| formula | symmetry | system | functional | result |
|---|---|---|---|---|
| BaY$_2$CoO$_5$(100) surface | Pnma | top layer 2 O, then Y, from the bulk band edges | HSE06 | surface electron affinity χ 1.0 eV |
| Pnma LaScO3(100) on I4mm Pb2ZrTiO6(100) [perovskite (110)] | - | - | r2SCAN+rVV10 with HSE06 band edges | VBO (LaScO$_3$ − Pb$_2$ZrTiO$_6$) -0.74 eV |
| lanthanum pentaborate | P2$_1$/c | - | r²SCAN | elastic constant C$_{11}$ 256 GPa; elastic constant C$_{12}$ 65.2 GPa; elastic constant C$_{13}$ 39.9 GPa; elastic constant C$_{22}$ 150 GPa; elastic constant C$_{23}$ 56.6 GPa; elastic constant C$_{33}$ 158 GPa |
| La4BiTe3 | R-3m | - | r2SCAN+rVV10 | calculated energy gap including spin-orbit interaction 0.00 eV |
| CaB$_2$S$_3$O$_{13}$ | P2$_1$/m | - | r²SCAN | conduction-band effective mass 0.64 m_e |
| Ba$_2$ZnS$_3$ | Pnma | - | r2SCAN and r2SCAN+rVV10 | high-frequency dielectric constant 5.01; ε$_{ion}$ 7.01; index of refraction 2.24; birefringence 0.038; sub-gap reflectivity R 0.146; electronic polarizability 21.7 Å³ per formula unit |
| ordered CuIn$_{0.5}$Al$_{0.5}$S$_2$ | I-4 | - | r2SCAN+D3(BJ)-ATM | V/N 20 A^3/atom |
| LiLaPu$_2$N$_4$ | Cmcm | - | r²SCAN | largest spin magnetic moment in an atom-centered sphere 3.62 μB; avg. spin splitting (VBM − 1 eV to VBM) 0.005 eV; average spin splitting within 1 eV above the conduction band minimum 0.008 eV; ΔE (lowest non-altermagnetic order minus lowest altermagnetic order) 2.7 meV per magnetic atom |